Computed values

rhombohedral Tl$_3$InO$_6$ in R-3, rhombohedral by r2SCAN meta-GGA → nearest neighbours (In–O) 2.16 Å, nearest neighbours (Tl–O) 2.22 Å
monoclinic Mn$_{16}$Rh$_{15}$GaSi$_{16}$ in Cm, monoclinic by DFT (PBEsol) → density 7.74 g/cm³, energy above competing phases 108 meV/atom, states at Fermi level 0.58 per eV per atom